First-principles data

| Formula | Symmetry | Functional | min. optical phonon freq. at Γ (imag. as negative) [cm⁻¹] |
|---|---|---|---|
| trigonal CuAuLaCa | P3m1, no. 156 | HSE06 | 54.58 |